Calculated properties

a-Al2HfO5, interstitial B (B_i)
functional: HSE06
remark: this method missed its lab check; a learned potential made the glass
standard deviation over sites of the vertical charge transition level above the VBM, charge +2 to +3: 0.15 eV
standard deviation over sites of the vertical charge transition level above the VBM, charge +2 to +1: 0.23 eV
standard deviation over sites of the vertical charge transition level above the VBM, charge +1 to +2: 0.60 eV

a-SiO2, substitutional Br impurity at the O site (Br_O)
functional: HSE06
remark: this method missed its lab check; a learned potential made the glass; HSE06 spreads holes too much in silica; only 2 of 6 sites gave a value
standard deviation over sites of the vertical charge transition level above the VBM, charge -1 to 0: 0.17 eV

a-Si4N2O5, substitutional La impurity at the Si site (La_Si)
functional: HSE06
remark: this method missed its lab check in oxides; a learned potential made the glass; HSE06 spreads holes too much in silica
standard deviation over sites of the vertical charge transition level above the VBM, charge 0 to -1: 0.53 eV

a-ZrO2, substitutional Ce impurity at the Zr site (Ce_Zr)
functional: HSE06
remark: this method missed its lab check; a learned potential made the glass
standard deviation over sites of the vertical charge transition level above the VBM, charge 0 to -1: 0.24 eV
standard deviation over sites of the vertical charge transition level above the VBM, charge -1 to 0: 0.25 eV

a-ZnSnO3, missing Sn atom (v_Sn)
functional: HSE06
remark: this method missed its lab check; a learned potential made the glass; only 3 of 6 sites gave a value
standard deviation over sites of the vertical charge transition level above the VBM, charge -4 to -3: 0.24 eV